{"compound": "(001) L-Mg₂NF surface", "method": "r2SCAN+rVV10", "specific surface energy [J/m²]": 1.12}
{"compound": "Sr2Sc2Ge2O", "space_group": "I4/mmm", "method": "r2SCAN", "reflectance at 450 nm [%]": 43, "reflectance at 550 nm [%]": 37, "reflectance at 633 nm [%]": 38, "reflectance at 650 nm [%]": 40}
{"compound": "PdSi₂₃O₄₈", "space_group": "No. 5", "method": "r2SCAN", "E_form [eV atom⁻¹]": -2.86}
{"compound": "chalcopyrite lithium indium ditelluride", "method": "GW (G0W0@PBE)", "calculated VBM–CBM gap [eV]": 2.39, "expt.": "band gap = 1.46 eV (chalcopyrite)"}